Simulation summary

DFT-PBEsol gives B3 beryllium sulfide a hole effective mass (harmonic mean over directions) of 0.453 m_e, an arithmetic mean of the Voigt and Reuss shear moduli of 66.22 GPa, a VRH Young's modulus of 162.0 GPa, an elastic tensor component C11 of 160.5 GPa and an elastic tensor component C12 of 65.87 GPa.

DFT-PBEsol predicts that Zn5STe4 (R3m, #160) (+1.2% biaxial strain in the (0001) plane) has a hole effective mass (harmonic mean over directions) of 0.195 m_e, an E(ε) − E(0) of 2.279 meV atom⁻¹ and a mean biaxial stress (tension positive) of 1.244 GPa.

revPBE predicts that CaZn2As2 (P-3m1, #164) has a hole effective mass (harmonic mean over directions) of 0.159 m_e.

DFT (r2SCAN) predicts that c-boron phosphide (-2.4% biaxial strain in the (001) plane) has a hole effective mass (harmonic mean over directions) of 0.252 m_e.

DFT-PBEsol gives Zn2SSe (P3m1, #156) (+3% biaxial strain in the (0001) plane) a hole effective mass (harmonic mean over directions) of 0.308 m_e, an E(ε) − E(0) of 15.19 meV atom⁻¹ and a mean biaxial stress (tension positive) of 3.890 GPa.

GLLB-SC gives cubic lithium sulfide (-1.2% biaxial strain in the (111) plane) a hole effective mass (harmonic mean over directions) of 0.829 m_e.

DFT-PBE gives InAl3P2As2 (Pmm2, #25) (+1.5% biaxial strain in the (010) plane) a hole effective mass (harmonic mean over directions) of 0.239 m_e.

r2SCAN+rVV10 gives LiBGeO4 (I-4, #82) (+1.6% biaxial strain in the (001) plane) (remark: doubtful) a hole effective mass (harmonic mean over directions) of 4.247 m_e.

PBE+D3(BJ) gives cubic gallium phosphide a hole effective mass (harmonic mean over directions) of 0.214 m_e. As measured, GaP (F-43m) has a hole mass of 0.67 m_e (sphalerite).

DFT-PBEsol predicts that BaSrCl4 (P4/mmm, #123) has a hole effective mass (harmonic mean over directions) of 1.079 m_e, an arithmetic mean of the Voigt and Reuss shear moduli of 13.70 GPa, a VRH Young's modulus of 36.45 GPa, a maximum zone-centre vibrational frequency of the computational cell of 202.7 cm^-1, a ΔE_mix vs. Fm-3m SrCl2 and Fm-3m BaCl2 of 6.791 meV atom⁻¹ and a Poisson's ratio (Voigt–Reuss–Hill average) of 0.330.

DFT-PBE gives Mg2ScNbO6 (Pmm2) (remark: doubtful) a hole effective mass (harmonic mean over directions) of 2.323 m_e.

DFT (r2SCAN) predicts that c-boron nitride has a hole effective mass (harmonic mean over directions) of 0.502 m_e.

DFT-PBE gives tantalum pentoxide (Pmmn, #59) a hole effective mass (harmonic mean over directions) of 2.286 m_e.

DFT (r2SCAN) gives TiNiGe half-Heusler (at 12 GPa) a hole effective mass (harmonic mean over directions) of 0.787 m_e.

DFT-PBE gives Li4I3Cl (Pm-3m, #221) (remark: doubtful) a hole effective mass (harmonic mean over directions) of 0.952 m_e.

GLLB-SC predicts that zinc silicon nitride (P3m1, #156) (+2% biaxial strain in the (10-10) plane, other dimensions held) has a hole effective mass (harmonic mean over directions) of 0.672 m_e.

DFT (r2SCAN) predicts that GaAl3As4 (P-43m, #215) has a hole effective mass (harmonic mean over directions) of 0.232 m_e.

DFT (r2SCAN) predicts that Mg4S3Te (Pm, #6) (+1.5% uniaxial strain along [010]) has a hole effective mass (harmonic mean over directions) of 0.727 m_e, an E(ε) − E(0) of 0.916 meV atom⁻¹ and a tension-positive uniaxial stress of 0.765 GPa.

GFN1-xTB (tight binding) gives cubic BAs (F-43m) (-1.2% biaxial strain in the (001) plane) a hole effective mass (harmonic mean over directions) of 0.204 m_e, an E(ε) − E(0) of 3.890 meV atom⁻¹ and a mean biaxial stress (tension positive) of -4.064 GPa.

MS2 predicts that a sheet of In3GaSe4 (+4.8% uniaxial strain in its plane, at right angles to a shortest lattice vector) (remark: doubtful) has a hole effective mass (harmonic mean over directions) of 2.348 m_e.

DFT-PBEsol gives YAgSTe (Pmm2, #25) (remark: doubtful: the gap is so narrow that the bands may be inverted) a hole effective mass (harmonic mean over directions) of 0.720 m_e.

DFT-PBE gives antifluorite lithium selenide (-0.8% uniaxial strain along [001]) a hole effective mass (harmonic mean over directions) of 0.585 m_e, an E(ε) − E(0) of 0.225 meV atom⁻¹ and a tension-positive uniaxial stress of -0.474 GPa.

DFT-PBEsol predicts that hexagonal cadmium telluride has a hole effective mass (harmonic mean over directions) of 0.164 m_e, an arithmetic mean of the Voigt and Reuss shear moduli of 13.81 GPa, a VRH Young's modulus of 37.32 GPa, an elastic tensor component C11 of 61.05 GPa and an elastic tensor component C12 of 35.04 GPa. When CdTe (F-43m) is measured, the hole mass is 0.63 m_e and the shear modulus is 14.2 GPa. When CdTe (zincblende, F-43m) is measured, the Young's modulus is 37 GPa.

r2SCAN+D3(BJ) gives a sheet of In2TeSe (Cm, #8) (1 layer) a hole effective mass (harmonic mean over directions) of 3.486 m_e.

DFT-PBEsol predicts that thallium metaphosphate (P-421c, #114) (-1% uniaxial strain along [001]) has a hole effective mass (harmonic mean over directions) of 1.259 m_e, an E(ε) − E(0) of 0.188 meV atom⁻¹ and a tension-positive uniaxial stress of -0.202 GPa.

revPBE gives Al4SbAs2P (P-42m, #111) (on the lattice of Ga4SbAs2P) a hole effective mass (harmonic mean over directions) of 0.226 m_e.

DFT (r2SCAN) predicts that MgGeN2 (P3m1) (+3% biaxial strain in the (0001) plane, other dimensions held) (remark: doubtful: the gap is so narrow that the bands may be inverted) has a hole effective mass (harmonic mean over directions) of 0.312 m_e.

RPBE predicts that Li2CaPbO4 (I-42m, #121) (remark: doubtful) has a hole effective mass (harmonic mean over directions) of 2.661 m_e.

DFT-PBE predicts that MgZnTe2 (P-4m2) (+1% biaxial strain in the (001) plane) has a hole effective mass (harmonic mean over directions) of 0.292 m_e.

DFT-PBE gives rutile MgF2 (P42/mnm) (+2% uniaxial strain along [001], other dimensions held) a hole effective mass (harmonic mean over directions) of 3.098 m_e.

GLLB-SC gives SnSiO4 (Cmmm) (on the lattice of GeSiO4) a hole effective mass (harmonic mean over directions) of 1.466 m_e.

DFT-PBE predicts that NaLi7O4 (P-43m, #215) (remark: doubtful) has a hole effective mass (harmonic mean over directions) of 1.550 m_e.